DFT-r2SCAN predicts that Sc$_{2}$NiRh intermetallic (Fm$\bar{3}$m) has an imaginary part of the dielectric constant due to interband transitions at 0.5 eV of 73, an imaginary part of the dielectric constant due to interband transitions at 0.75 eV of 23, an imaginary part of the dielectric constant due to interband transitions at 1 eV of 12, an imaginary part of the dielectric constant due to interband transitions at 1.25 eV of 9.9, an imaginary part of the dielectric constant due to interband transitions at 1.5 eV of 9.0 and an imaginary part of the dielectric constant due to interband transitions at 2 eV of 7.7.
DFT-r2SCAN gives SmZnTl (P63/mmc) an imaginary part of the dielectric constant due to interband transitions at 3 eV of 14 and an imaginary part of the dielectric constant due to interband transitions at 5 eV of 8.4.
DFT-r2SCAN gives SmRuSi (P4/nmm) an imaginary part of the dielectric constant due to interband transitions at 3 eV of 8.8 and an imaginary part of the dielectric constant due to interband transitions at 5 eV of 11.
DFT-r2SCAN predicts that SrRu2GeP (I4mm) has an imaginary part of the dielectric constant due to interband transitions at 0.5 eV of 17, an imaginary part of the dielectric constant due to interband transitions at 0.75 eV of 11, an imaginary part of the dielectric constant due to interband transitions at 1 eV of 11, an imaginary part of the dielectric constant due to interband transitions at 1.25 eV of 11, an imaginary part of the dielectric constant due to interband transitions at 1.5 eV of 16 and an imaginary part of the dielectric constant due to interband transitions at 2 eV of 12.
DFT-r2SCAN gives Sr3Ir2Ga9 (Immm) an imaginary part of the dielectric constant due to interband transitions at 3 eV of 14 and an imaginary part of the dielectric constant due to interband transitions at 5 eV of 7.2.
DFT-r2SCAN predicts that Zr3Ga3Al (C2/m) has an imaginary part of the dielectric constant due to interband transitions at 0.5 eV of 78, an imaginary part of the dielectric constant due to interband transitions at 0.75 eV of 40, an imaginary part of the dielectric constant due to interband transitions at 1 eV of 24, an imaginary part of the dielectric constant due to interband transitions at 1.25 eV of 22, an imaginary part of the dielectric constant due to interband transitions at 1.5 eV of 22 and an imaginary part of the dielectric constant due to interband transitions at 2 eV of 18.
DFT-r2SCAN predicts that Y$_{4}$AuO$_{7}$ (yttrium gold oxide) (C2/m) has an imaginary part of the dielectric constant due to interband transitions at 0.5 eV of 0.00, an imaginary part of the dielectric constant due to interband transitions at 0.75 eV of 0.00, an imaginary part of the dielectric constant due to interband transitions at 1 eV of 0.00, an imaginary part of the dielectric constant due to interband transitions at 1.25 eV of 0.00, an imaginary part of the dielectric constant due to interband transitions at 1.5 eV of 0.00 and an imaginary part of the dielectric constant due to interband transitions at 2 eV of 0.00.
DFT-r2SCAN gives LaMg$_{5}$Ga$_{3}$ intermetallic (Cmcm) an imaginary part of the dielectric constant due to interband transitions at 3 eV of 14 and an imaginary part of the dielectric constant due to interband transitions at 5 eV of 3.5.
DFT-r2SCAN gives La$_{2}$Zn$_{3}$GaGe$_{4}$ (lanthanum zinc gallium germanide) (P$\bar{4}$m2) an imaginary part of the dielectric constant due to interband transitions at 0.5 eV of 29, an imaginary part of the dielectric constant due to interband transitions at 0.75 eV of 37, an imaginary part of the dielectric constant due to interband transitions at 1 eV of 38, an imaginary part of the dielectric constant due to interband transitions at 1.25 eV of 32, an imaginary part of the dielectric constant due to interband transitions at 1.5 eV of 31 and an imaginary part of the dielectric constant due to interband transitions at 2 eV of 30.
DFT-r2SCAN gives LaLuNi2Al4 (Amm2) an imaginary part of the dielectric constant due to interband transitions at 3 eV of 14 and an imaginary part of the dielectric constant due to interband transitions at 5 eV of 8.7.
DFT-r2SCAN predicts that NbFeCoIr (Pmmm) has an imaginary part of the dielectric constant due to interband transitions at 0.5 eV of 26, an imaginary part of the dielectric constant due to interband transitions at 0.75 eV of 25, an imaginary part of the dielectric constant due to interband transitions at 1 eV of 20, an imaginary part of the dielectric constant due to interband transitions at 1.25 eV of 30, an imaginary part of the dielectric constant due to interband transitions at 1.5 eV of 33 and an imaginary part of the dielectric constant due to interband transitions at 2 eV of 48.
DFT-r2SCAN predicts that gadolinium (Cmme) has an imaginary part of the dielectric constant due to interband transitions at 3 eV of 8.0 and an imaginary part of the dielectric constant due to interband transitions at 5 eV of 5.0.